When orthorhombic Ca3ZnGe3 in Imm2, orthorhombic (spin-orbit: if heavy) is calculated with DFT (r2SCAN), the r2SCAN resistivity of a square wire of width 8 nm at room temperature, including any spin-orbit correction is 61.4 micro-ohm cm.